Simulation summary

| crystal | symmetry | functional | direct absorption edge (α = 1 μm⁻¹) [eV] | calculated energy difference ΔE (absorption onset minus band gap) [eV] | direct absorption edge (α = 10 μm⁻¹) [eV] | 589 nm absorption coefficient due to k-conserving transitions [per μm] | ideal solar conversion efficiency of a 0.5 micron thick PV cell without phonon-assisted absorption [%] |
|---|---|---|---|---|---|---|---|
| ordered Cs₀.₅Rb₁.₅Se | Pmc2₁ | r2SCAN+rVV10 shifted to the HSE06 gap | 3.05 | 0.23 | 3.87 | 0.00 | 4.0 |